Formula & Symmetry & Method & Result \\
\hline
PdPtSe$_4$ & No. 14 & PBEsol & unit cell volume (12 atoms) 231.2 Å³ \\
Np$_3$Zr$_2$Si$_4$ & No. 14 & r²SCAN & unit cell volume (18 atoms) 386.3 Å³; volume per atom 21.46 Å³ \\
NaY$_3$N$_3$ & No. 123 & r²SCAN & unit cell volume (Z = 1) 119.6 Å³ \\
CuPdO$_2$ & No. 47 & r²SCAN & unit cell volume (Z = 1) 46.68 Å³ \\
WMnIr$_6$ & No. 123 & r²SCAN & unit cell volume 114.1 Å³; number of formula units Z 1 \\
SrLa2S2F4 & I4/mmm & BLYP & unit cell volume (Z = 2) 344.2 Å³ \\
ZrNi$_2$Cu & No. 119 & LDA & unit cell volume (Z = 2) 101.4 Å³ \\
Li$_2$Ru$_2$Ge$_2$B & No. 139 & r²SCAN & unit cell volume (14 atoms) 214.3 Å³ \\
C15 TaCo2 & Fd-3m & PBE+D3 & unit cell volume 295.9 Å³; number of atoms in the cell 24 \\
Mg2V2O7 & P-1 & SevenNet-0+D3(BJ) (machine-learned potential) & unit cell volume 268.1 Å³; number of atoms in the cell 22 \\
Li2SnN2 & P-3m1 & r²SCAN & unit cell volume 50.03 Å³; number of formula units Z 1 \\
ScPtAu$_2$ & No. 119 & r²SCAN & unit cell volume 136.2 Å³; number of formula units Z 2; volume per atom 17.02 Å³ \\
KCeCuTe$_4$ & No. 129 & r2SCAN+rVV10 & unit cell volume (Z = 2) 413.3 Å³; volume per atom 29.52 Å³ \\
V$_2$Ni & No. 164 & LDA & unit cell volume 70.29 Å³; number of formula units Z 2; volume per atom 11.71 Å³ \\
zirconia & No. 29 & PBEsol & unit cell volume 134.8 Å³; number of atoms in the cell 12 \\
CoCu & No. 187 & PBE & unit cell volume 22.96 Å³; number of formula units Z 1; volume per atom 11.48 Å³ \\